r2SCAN+rVV10 run on RuInAs2 (P-3m1, No. 164) finished: crystallographic density Dx = 7.80 g/cm³, ΔE vs. competing phases = 277 meV atom⁻¹, cohesive energy = 3.99 eV/atom, density of states at the Fermi level = 0.57 per eV per atom
DFT-r2SCAN run on TaCoPtAl (Pmma) finished: crystallographic density Dx = 13.42 g/cm³, mean NN distance = 2.597 angstrom, lattice constant a = 5.578 angstrom, cell parameter along the b axis = 3.648 angstrom, length of lattice vector c = 5.618 angstrom, Ta–neighbour distance averaged over the 12 closest atoms = 2.738 angstrom
DFT-PBEsol run on TlAsH4 (C2) finished: crystallographic density Dx = 5.266 g/cm³, mean NN distance = 1.762 angstrom, lattice constant a = 6.607 angstrom, cell parameter along the b axis = 4.597 angstrom, length of lattice vector c = 6.103 angstrom, lattice parameter β (conventional cell) = 105.4 deg
r2SCAN+rVV10 run on amorphous Ga7Se93 (remark: a learned potential made the glass) finished: mass density ρm = 4.28 g/cm³